Q: What does r2SCAN+rVV10 give for C20H17O2P (space group Cc)?
A: The volume of the unit cell is 1566 Å³, the number of formula units Z is 4 and the volume per atom is 9.790 Å³.

Q: What does rev-vdW-DF2 give for Sb3InTe6 (space group R3m)?
A: The volume of the unit cell (hexagonal axes, 30 atoms) is 966.9 Å³ and the volume per atom is 32.23 Å³.

Task: estimate the MACE-MPA-0 (machine-learned potential) result for SnSrTi2O6 (space group Fm-3m).
Answer: cell volume V 491.3 Å³ and number of formula units Z 4

Task: estimate the MACE-MPA-0 (machine-learned potential) result for SiZr3SnO10 (space group R3m).
Answer: cell volume V (hexagonal axes) 483.3 Å³ and number of atoms in the cell 45